DFT results

- SrZnOSe [P63mc], temperature: 300: Boltzmann equation in PET-MAD, on a structure that the potential relaxed and DFT didn't average phonon thermal conductivity at 300 K from Boltzmann transport with an ML potential 5.15 W/mK, BTE-calculated κ_latt in the direction of easiest heat flow at 300 K (ML interatomic potential) 5.95 W/mK, MLIP-BTE phonon thermal conductivity at 300 K, minimised over all directions 3.54 W/mK, ratio of maximum to minimum directional lattice thermal conductivity at 300 K from the Boltzmann transport equation with a machine learning interatomic potential 1.68, κL,avg (300 K, isotopically pure, BTE, MLIP) 5.26 W/mK, average fractional linewidth Γ/ω at T = 300 K from the phonon BTE with an ML potential 1.32 %
- francium uranium selenide (FrUSe2) [P63/mmc, hexagonal]: DFT-HSE06 computed E_gap 0.60 eV